Simulation summary

| compound | symmetry | system | experiment | theory | remark | result |
|---|---|---|---|---|---|---|
| C10H18Br2Sb4Te2Sn | P-1 | - | - | rVV10 | - | mh* (harmonic average over directions) 1.406 m_e |
| CuBSSe | I212121 | - | - | DFT-PBEsol | - | mh* (harmonic average over directions) 0.606 m_e; G_Hill 57.99 GPa; Hill Young's modulus EH 148.7 GPa; VRH Poisson's ratio 0.282; polycrystalline P-wave velocity 6.112 km s⁻¹; isotropic aggregate VS 3.369 km s⁻¹ |
| Al6MoO12 | R-3 | - | - | DFT (r2SCAN) | doubtful | mh* (harmonic average over directions) 1.020 m_e |
| InSe | C2/m | under biaxial strain of -0.5% in the (100) plane | unstrained InSe (γ, R3m): hole mass = 0.73 m_e (in the basal plane, photoluminescence) | optPBE-vdW | - | mh* (harmonic average over directions) 0.297 m_e; elastic strain energy 0.215 meV/atom; average in-plane stress (tensile positive) -0.216 GPa |
| Zr4Se3S5 | Cm | - | - | r2SCAN+D3(BJ) | - | mh* (harmonic average over directions) 0.323 m_e; highest phonon frequency at q = 0 for the cell used in the calculation 333.2 cm⁻¹; mixing enthalpy with respect to P63mc ZrS2 and P63mc ZrSe2 2.731 meV/atom |
| Au2GeSe3 | Cmc2_1 | under biaxial strain of -1.5% in the (100) plane | - | rev-vdW-DF2 | - | mh* (harmonic average over directions) 0.745 m_e; elastic strain energy 1.493 meV/atom; average in-plane stress (tensile positive) -0.598 GPa |
| Sr3Al2As4 | C2/m | - | - | DFT (r2SCAN) | doubtful: the gap is so narrow that the bands may be inverted | mh* (harmonic average over directions) 0.381 m_e |
| K3LuBr6 | R3 | - | - | DFT (r2SCAN) | doubtful | mh* (harmonic average over directions) 1.512 m_e |
| TlVF8 | Amm2 | uniaxially strained by +1% along [001] | - | BEEF-vdW | doubtful | mh* (harmonic average over directions) 0.951 m_e |
| RbCrS2O8 | P-3 | - | - | hybrid DFT (HSE06) | doubtful | mh* (harmonic average over directions) 6.183 m_e |
| Na2UO4 | I4/mmm | - | - | DFT (r2SCAN) | - | mh* (harmonic average over directions) 3.869 m_e |
| Cu3VS3Te | R3m | - | - | optB88-vdW | - | mh* (harmonic average over directions) 0.593 m_e |